First-principles data

crystal & symmetry & system & functional & remark & result \\
\hline
SnHfO3 & R-3c & - & RPA@r2SCAN & - & E − E(R3m) 91.65 meV per atom \\
Li4Ca3Cr2N6 & C2/m & - & r2SCAN & - & ⟨V_Bader⟩(Li) 3.0 Å3; ⟨V_Bader⟩(Ca) 12.6 Å3; ⟨V_Bader⟩(Cr) 8.7 Å3; ⟨V_Bader⟩(N) 17.6 Å3 \\
RhNbO4 & Cmmm & - & r2SCAN & - & heat of formation -2.03 eV atom⁻¹ \\
amorphous O-Hf-Si (16.7 at.% Hf and 16.7 at.% Si, balance O) & - & Ce(Si) center, site-to-site average & HSE06 & this method missed its lab check; a learned potential made the glass; only 3 of 6 sites gave a value & vertical CTL (+1 → 0) vs. VBM 2.70 eV; vertical charge transition level below the CBM, charge +1 to 0 3.19 eV \\
Tl3Al13S21 & Cm & - & r2SCAN & - & E_hull 0.0 meV per atom; atomization energy per atom 4.31 eV atom⁻¹; density 3.15 g/cm^3; formation energy E_f calculated with spin–orbit coupling (SOC) -1.186 eV atom⁻¹ \\
TlAgI2 & I4/mcm & - & r2SCAN with spin–orbit coupling & - & intrinsic electrical conductivity divided by the relaxation time at 900 K 0.00070 ×10¹⁸ per Ω m s \\
Sr3Ag2Sn7 & P2/m & - & r2SCAN & - & electronic DOS at the Fermi energy 0.33 per eV per atom \\
ScTiAuGa & P4mm & - & PBEsol & - & min. optical phonon freq. at Γ (imag. as negative) 93.49 1/cm; basal-plane ρ_e-ph at 300 K 31.27 uOhm cm; e-ph resistivity at 300 K (I ∥ c) 50.79 uOhm cm; λ_ep 0.402; conduction-electron mean free path at 300 K 3.740 nm \\
L12 PtPd3 & Pm-3m & - & r2SCAN & without LO-TO splitting & top zone-centre optical mode 216 1/cm \\
In4Ga2As3Sb3 & P3m1 & - & LDA & - & average volume per atom 28.7 Å³ per atom \\
Sr3Rh2Zn3 & Pnma & - & r2SCAN & - & heat of formation -0.37 eV atom⁻¹ \\
edgarbaileyite (Hg6Si2O7) & - & - & r2SCAN+rVV10 & - & K_0 76 GPa \\
Zr2Ti3Ir & R-3m & - & rSCAN & - & average DOS within approximately ±0.2 eV of the Fermi level 1.117 states/eV per atom \\
Zn2SiO4 & I-42d & Pd substituting for Zn, 1 in 12 & r2SCAN & - & net μ_spin per cell 2 Bohr magnetons; maximum atom-resolved spin moment 1.338 Bohr magnetons \\
CrFe2Pd2 & I4/mmm & pressurized to 3 GPa & r2SCAN & doubtful & min. optical phonon freq. at Γ (imag. as negative) 97.72 1/cm \\
C8H8K2O8Zn & C2/c & - & r2SCAN+rVV10 & - & average phonon frequency of the K atoms 126 1/cm; average phonon frequency of the Zn atoms 184 1/cm; average phonon frequency of the H atoms 1658 1/cm; average phonon frequency of the C atoms 899 1/cm; average phonon frequency of the O atoms 490 1/cm \\
Ge2SiO6 & C2/c & O vacancy, site 8f at 0.25 0.05 0.71 & r2SCAN with HSE06 band edges & further charges may be stable & (2+/0) transition level above the valence band 1.61 eV; (2+/0) transition level below the conduction band 4.30 eV \\
NdMoO4Br & P-1 & V(Nd) center, 2i position, fractional coordinates 0.14, 0.13, 0.73 & r2SCAN with HSE06 band edges & - & zero-phonon line (ZPL) for hole capture at q = -3 1.63 eV; classical nonradiative hole-trapping barrier (defect charge -3 before capture) 0.07 eV \\
InSb (110)/BaSrTi2O6 (100) [perovskite (110)] heterointerface & - & - & r2SCAN+rVV10 with HSE06 band edges & - & hole barrier from InSb into BaSrTi2O6 3.24 eV; electron barrier from BaSrTi2O6 into InSb 0.02 eV \\
WMo2S5Te & P3m1 & - & GFN1-xTB (tight binding) & doubtful: it relaxed to a cell whose proportions differ from the given one's by over 8% & directionally averaged hole effective mass (harmonic mean) 0.607 m_e; shear modulus (VRH average) 40.77 GPa; E_VRH 102.1 GPa; elastic modulus C11 187.1 GPa; elastic modulus C12 30.49 GPa \\
Pd25Ge9 & P-3 & at a temperature of 300 K & r2SCAN & - & phonon frequency at which cumulative κ_lat reaches 50% of the total 34 1/cm; phonon frequency at which cumulative κ_lat reaches 90% of the total 127 1/cm \\
Li3IrO4 & Cmmm & - & AM05+SOC & not the ground state & average DOS within approximately ±0.2 eV of the Fermi level 0.530 states/eV per atom; maximum atom-resolved spin moment 0.024 Bohr magnetons \\
SrCa5Cd4 & P4/mmm & - & r2SCAN & - & heat of formation -0.29 eV atom⁻¹ \\
AgSc(SO4)2 & C2/m & - & r2SCAN & - & band gap E_g neglecting spin-orbit coupling (r2SCAN) 3.62 eV \\